Simulation summary

| crystal | space group | method | result |
|---|---|---|---|
| Mn5Cu8Sb | No. 65 | r2SCAN+rVV10 | cell volume V (28 atoms) 374.1 Å³ |
| B6Ge | No. 166 | HISS | cell volume V (hexagonal axes, 42 atoms) 393.7 Å³ |
| YTaO4 | I-4m2 | MACE-MPA-0 (machine-learned potential) | cell volume V (12 atoms) 182.0 Å³ |
| rhombohedral Bi2Te3 | - | PET-OMAD-S+D3(BJ) (machine-learned potential) | cell volume V (hexagonal axes, 15 atoms) 473.2 Å³ |
| Cd3As2 | I41/acd | MS2 | cell volume V 4035 Å³; number of formula units Z 32 |
| TiW2NbSi4 | No. 25 | PBE | cell volume V 122.1 Å³; number of atoms in the cell 8 |
| YTiNbIr2 | No. 119 | TM | cell volume V 196.0 Å³; number of formula units Z 2 |
| wurtzite AlN | - | PET-OMat-S (machine-learned potential) | cell volume V 42.53 Å³; number of atoms in the cell 4; volume per atom 10.63 Å³ |
| KLiCu2Te2 | No. 164 | PBEsol | cell volume V 135.1 Å³; number of atoms in the cell 6 |
| Ta2NbMoC3 | No. 6 | r²SCAN | cell volume V 169.2 Å³; number of formula units Z 2 |
| Mn2CoSn | F-43m | HSE06 | cell volume V (Z = 4) 243.4 Å³; volume per atom 15.21 Å³ |
| Cs2ZrAs2 | No. 72 | r²SCAN | cell volume V 814.2 Å³; number of formula units Z 4; volume per atom 40.71 Å³ |